Computed values

| Compound | Space group | System | Functional | Remark | Result |
|---|---|---|---|---|---|
| rock-salt ZnSe | - | electrons in the conduction band | HSE06 with spin–orbit coupling | - | highest power factor over relaxation time (300 K) 2.7 ×10¹⁰ W/(m K² s); highest power factor over relaxation time (600 K) 8.8 ×10¹⁰ W/(m K² s); highest power factor over relaxation time (900 K) 17 ×10¹⁰ W/(m K² s) |
| Cu2HgSiTe2S2 | C2, no. 5 | p-type conduction | r2SCAN with spin–orbit coupling | The undoped crystal's own electrons and holes change the coefficient by 10 μV/K or more up to 10¹⁸ per cm³ at 600 K and up to 10¹⁹ at 900 K, and the second set's often at heavier doping and lower temperature too. Those values, of which some even have their sign reversed, hang on the gap, and on giving electrons and holes the same relaxation time. r2SCAN usually makes a gap too narrow. HSE06 gives these bands a gap of 0.96 eV | highest power factor over relaxation time (with a coefficient of at least 100 microvolt per K, 300 K) 4.4 ×10¹⁰ W/(m K² s) |